Simulation summary

formula	space group	system	method	result
Nb2BAs	P63/mmc	spin-orbit: if heavy	phonons alone in r2SCAN, at 300 K	intrinsic (phonon-limited) resistivity ρ at 300 K 31.58 uOhm cm; electron MFP at 300 K (r²SCAN, incl. SOC correction if any) 8.5 nm
Y3P2Te	P-3m1	spin-orbit: if heavy	the Boltzmann equation for a metal (on r2SCAN's electron-phonon coupling, with PBEsol's spin-orbit correction)	intrinsic (phonon-limited) resistivity ρ at 300 K 18.79 uOhm cm; r2SCAN electron-phonon resistivity at 300 K in the lowest-resistivity direction, including any SOC correction 13.94 uOhm cm; resistivity anisotropy ρ_max/ρ_min (r2SCAN, with any spin-orbit correction) 4.44; electron MFP at 300 K (r²SCAN, incl. SOC correction if any) 16.3 nm; Drude relaxation time at 300 K (r2SCAN, with any spin-orbit correction) 22.7 fs; r2SCAN square-wire resistivity ρ (w = 8 nm, T = 300 K, any SOC correction included) 37.3 uOhm cm